| Compound | Symmetry | System | Functional | Result |
|---|---|---|---|---|
| MnIn2SeS3 | P1, no. 1 | temp. 300 K | r²SCAN+rVV10 | cutoff frequency for 50% of the phonon heat transport in 100 nm grains 41 cm^-1; cutoff frequency for 90% of the phonon heat transport in 100 nm grains 78 cm^-1 |
| NASICON-type KSn2(PO4)3 | - | temp. 600 K | r²SCAN | cutoff frequency for 50% of the phonon heat transport in 100 nm grains 54 cm^-1; cutoff frequency for 90% of the phonon heat transport in 100 nm grains 300 cm^-1 |
| NaLaCoWO6 | P2_1, no. 4 | temp. 300 K | r²SCAN+U | cutoff frequency for 50% of the phonon heat transport in 100 nm grains 58 cm^-1; cutoff frequency for 90% of the phonon heat transport in 100 nm grains 261 cm^-1 |
| TmPS | Pnma, no. 62 | temp. 600 K | r²SCAN | cutoff frequency for 50% of the phonon heat transport in 100 nm grains 78 cm^-1; cutoff frequency for 90% of the phonon heat transport in 100 nm grains 197 cm^-1 |
| Ca2NBr | R-3m | at 600 K | r²SCAN | cutoff frequency for 50% of the phonon heat transport in 100 nm grains 97 cm^-1; cutoff frequency for 90% of the phonon heat transport in 100 nm grains 275 cm^-1 |
| InPS4 | I-4, no. 82 | temp. 300 K | r²SCAN | cutoff frequency for 50% of the phonon heat transport in 100 nm grains 46 cm^-1; cutoff frequency for 90% of the phonon heat transport in 100 nm grains 71 cm^-1 |
| MnTe2O5 | Pbcn | at 300 K | r²SCAN+U | cutoff frequency for 50% of the phonon heat transport in 100 nm grains 46 cm^-1; cutoff frequency for 90% of the phonon heat transport in 100 nm grains 190 cm^-1 |
| Ga2Se2S | Cc, no. 9 | temp. 600 K | r²SCAN | cutoff frequency for 50% of the phonon heat transport in 100 nm grains 40 cm^-1; cutoff frequency for 90% of the phonon heat transport in 100 nm grains 106 cm^-1 |
| YIn(BO3)2 | R-3, no. 148 | temp. 300 K | r²SCAN | cutoff frequency for 50% of the phonon heat transport in 100 nm grains 102 cm^-1; cutoff frequency for 90% of the phonon heat transport in 100 nm grains 199 cm^-1 |
| BaSrGaGeN | P2_1/m, no. 11 | temp. 300 K | r²SCAN+rVV10 | cutoff frequency for 50% of the phonon heat transport in 100 nm grains 57 cm^-1; cutoff frequency for 90% of the phonon heat transport in 100 nm grains 115 cm^-1 |
| palladium tetrafluoride | Fdd2, no. 43 | temp. 600 K | r²SCAN | cutoff frequency for 50% of the phonon heat transport in 100 nm grains 56 cm^-1; cutoff frequency for 90% of the phonon heat transport in 100 nm grains 171 cm^-1 |
| Sr3MnAs3 | Pnma, no. 62 | temp. 600 K | r²SCAN+rVV10 | cutoff frequency for 50% of the phonon heat transport in 100 nm grains 46 cm^-1; cutoff frequency for 90% of the phonon heat transport in 100 nm grains 100 cm^-1 |
| manganese selenate | Cmcm, no. 63 | temp. 600 K | r²SCAN+U | cutoff frequency for 50% of the phonon heat transport in 100 nm grains 74 cm^-1; cutoff frequency for 90% of the phonon heat transport in 100 nm grains 208 cm^-1 |
| CsYZnSe3 | Cmcm, no. 63 | temp. 600 K | r²SCAN+rVV10 | cutoff frequency for 50% of the phonon heat transport in 100 nm grains 52 cm^-1; cutoff frequency for 90% of the phonon heat transport in 100 nm grains 153 cm^-1 |
| Na4OI2 | I4/mmm, no. 139 | temp. 300 K | r²SCAN | cutoff frequency for 50% of the phonon heat transport in 100 nm grains 45 cm^-1; cutoff frequency for 90% of the phonon heat transport in 100 nm grains 203 cm^-1 |
| AgCuCr4Se8 | F-43m | at 600 K | r²SCAN | cutoff frequency for 50% of the phonon heat transport in 100 nm grains 44 cm^-1; cutoff frequency for 90% of the phonon heat transport in 100 nm grains 124 cm^-1 |
| Sm3FeAlS7 | P6_3, no. 173 | temp. 300 K | r²SCAN | cutoff frequency for 50% of the phonon heat transport in 100 nm grains 40 cm^-1; cutoff frequency for 90% of the phonon heat transport in 100 nm grains 178 cm^-1 |
| CeH2CP2O6 | C2/m, no. 12 | temp. 600 K | r²SCAN+U | cutoff frequency for 50% of the phonon heat transport in 100 nm grains 58 cm^-1 |
| RbBe2PH2 | Cmcm, no. 63 | temp. 600 K | r²SCAN | cutoff frequency for 50% of the phonon heat transport in 100 nm grains 167 cm^-1; cutoff frequency for 90% of the phonon heat transport in 100 nm grains 570 cm^-1 |
| YCrO3 | Pnma | at 600 K | r²SCAN+U | cutoff frequency for 50% of the phonon heat transport in 100 nm grains 91 cm^-1; cutoff frequency for 90% of the phonon heat transport in 100 nm grains 299 cm^-1 |
| MgMn5Se6 | C2/m, no. 12 | temp. 300 K | r²SCAN | cutoff frequency for 50% of the phonon heat transport in 100 nm grains 68 cm^-1; cutoff frequency for 90% of the phonon heat transport in 100 nm grains 132 cm^-1 |
| NiIrSbO6 | P4_2nm, no. 102 | temp. 600 K | r²SCAN+U | cutoff frequency for 50% of the phonon heat transport in 100 nm grains 101 cm^-1; cutoff frequency for 90% of the phonon heat transport in 100 nm grains 215 cm^-1 |
| Ba3P14 | P2_1/c, no. 14 | temp. 300 K | r²SCAN | cutoff frequency for 50% of the phonon heat transport in 100 nm grains 32 cm^-1; cutoff frequency for 90% of the phonon heat transport in 100 nm grains 83 cm^-1 |
| Ca3Te2S | P-3m1, no. 164 | temp. 300 K | r²SCAN+rVV10 | cutoff frequency for 50% of the phonon heat transport in 100 nm grains 67 cm^-1; cutoff frequency for 90% of the phonon heat transport in 100 nm grains 163 cm^-1 |
| Cd2Si2As3P | C2 | at 600 K | r²SCAN | cutoff frequency for 50% of the phonon heat transport in 100 nm grains 42 cm^-1; cutoff frequency for 90% of the phonon heat transport in 100 nm grains 140 cm^-1 |
| Zn2AlAsO6 | C2/c, no. 15 | temp. 300 K | r²SCAN | cutoff frequency for 50% of the phonon heat transport in 100 nm grains 79 cm^-1; cutoff frequency for 90% of the phonon heat transport in 100 nm grains 258 cm^-1 |
| nickel dioxide | P6_3mc, no. 186 | temp. 300 K | r²SCAN+U+rVV10 | cutoff frequency for 50% of the phonon heat transport in 100 nm grains 209 cm^-1; cutoff frequency for 90% of the phonon heat transport in 100 nm grains 394 cm^-1 |
| KSmSe2 | R-3m, no. 166 | temp. 300 K | r²SCAN+rVV10 | cutoff frequency for 50% of the phonon heat transport in 100 nm grains 70 cm^-1; cutoff frequency for 90% of the phonon heat transport in 100 nm grains 140 cm^-1 |
| SrCa2SbN | P4/mmm, no. 123 | temp. 300 K | r²SCAN | cutoff frequency for 50% of the phonon heat transport in 100 nm grains 92 cm^-1; cutoff frequency for 90% of the phonon heat transport in 100 nm grains 299 cm^-1 |
| Y2HfO5 | Cmcm, no. 63 | temp. 600 K | r²SCAN | cutoff frequency for 50% of the phonon heat transport in 100 nm grains 79 cm^-1; cutoff frequency for 90% of the phonon heat transport in 100 nm grains 286 cm^-1 |
| Cu3NbTe2S2 | Cmm2, no. 35 | temp. 600 K | r²SCAN | cutoff frequency for 50% of the phonon heat transport in 100 nm grains 43 cm^-1; cutoff frequency for 90% of the phonon heat transport in 100 nm grains 68 cm^-1 |
| strontium gallium tantalate | C2/m, no. 12 | temp. 600 K | r²SCAN | cutoff frequency for 50% of the phonon heat transport in 100 nm grains 150 cm^-1; cutoff frequency for 90% of the phonon heat transport in 100 nm grains 390 cm^-1 |